Simulation summary

We ran r2SCAN+rVV10 on TaTe5 (tantalum telluride) in No. 63 and found that its real part of the dielectric function at 633 nm is 3.5 and its imaginary dielectric function ε_2(633 nm) is 10.
When MgCoP2O7 in P-1 is calculated with r2SCAN+U, the convex hull distance ΔE_hull is 34 meV per atom and the ρ_calc is 3.45 g cm⁻³.
We ran r2SCAN on intermetallic Y3Rh2PtZn3 in No. 189 and found that its V_zz at the Y nucleus is -1.89 ×10²¹ V/m², its Y-site field-gradient asymmetry parameter is 0.11, its V_zz at the Rh nucleus is 9.62 ×10²¹ V/m², its Rh-site field-gradient asymmetry parameter is 0.00, its V_zz at the Zn nucleus is -1.43 ×10²¹ V/m² and its Zn-site field-gradient asymmetry parameter is 0.92.
When dhcp lanthanum metal is calculated with r2SCAN, the polycrystalline shear modulus G is 12.2 GPa, the isotropic Young's modulus is 31.1 GPa, the isotropic Poisson's ratio is 0.272, the elastic modulus C11 is 39.9 GPa, the elastic modulus C12 is 17.8 GPa and the elastic modulus C13 is 10.7 GPa. Measurements on it find a shear modulus of 14.3 GPa (dhcp, 300 K), a Young's modulus of 39 GPa (polycrystal, 298 K, as-cast ingot with voids and Si impurity, tensile test) and a Poisson's ratio of 0.288 (derived from other measured elastic data).
We ran r2SCAN+rVV10 with HSE06 band edges on the half-Heusler NdPdBi(110)/cubic GaAs(110) heterojunction (remark: 4f levels left out) and found that its E_v(NdPdBi) - E_v(GaAs) is 0.421 eV and its E_c(NdPdBi) - E_c(GaAs) is -0.672 eV.
We ran r2SCAN+rVV10 with HSE06 band edges on In replacing Cd in Cd2TeSe in No. 115 (at the allowed chemical potentials that minimize its formation energy) and found that its defect formation energy of the +1 charge state for E_F at the valence band edge is -0.91 eV, its defect formation energy of the 0 charge state for E_F at the valence band edge is 0.43 eV and its defect formation energy of the -1 charge state for E_F at the valence band edge is 2.58 eV.
We ran r2SCAN+rVV10 on La3SbP2 in No. 71 and found that its wavelength of the reflectance dip is 520 nm and its reflectance at the dip is 32 %.
We ran r2SCAN+rVV10 on a-Si-Y-B-O-N (cation ratio Si:Y:B = 58:28:14, N/(N+O) = 0.48) (remark: a learned potential made the glass) and found that its ε_∞ is 3.59 and its relative permittivity ε_r (static) is 10.6.
We ran PBEsol on intermetallic IrNi7 in No. 225 (under uniaxial strain of +3% in the [001] direction, other dimensions fixed) and found that its mean nearest-neighbour distance is 2.491 Å, its distance from iridium to the closest atom in its first coordination shell is 2.491 Å and its first-shell Ir bond distance (max.) is 2.529 Å.
When amorphous Ta64Si23Hf13 oxide is calculated with r2SCAN+rVV10 (remark: a learned potential made the glass), the ε_∞ is 3.78 and the relative permittivity ε_r (static) is 15.2.
We ran HSE06 on Na3Ca2MoO6 (sodium calcium molybdenum oxide) in No. 12 and found that its max abs(m) in Mo atomic spheres is 0.52 μ_B.
When Ta2PdSe4S2 in C2/m is calculated with r2SCAN+rVV10, the optical absorption per unit volume of a small spherical particle in water between 400 and 700 nm is 9.1 μm²/μm³ and the optical absorption per unit volume of a small spherical particle in water between 700 and 1350 nm is 5.1 μm²/μm³.
When the (1 0 1) face of PbCl2-type barium bromochloride (Br-terminated, with Ba beneath) is calculated with r2SCAN+rVV10, the filled surface-state level above E_v is 0.68 eV and the mean of the two principal surface stresses (tension positive) is 0.1 N/m.
We ran r2SCAN+U on Mg3NiO4 (magnesium nickel oxide) in No. 221 and found that its energy offset ΔE to the next same-spin valence band is 0.00 eV.
We ran r2SCAN+rVV10 on intermetallic Ta4Pt4In3Ga in No. 215 and found that its ρ_calc is 13.67 g cm⁻³, its formation energy with respect to competing phases is 69 meV per atom and its atomisation energy per atom is 6.26 eV atom⁻¹.
When NaHg2LaP2 in P-3m1 is calculated with r2SCAN, the formation energy per atom is -0.47 eV atom⁻¹.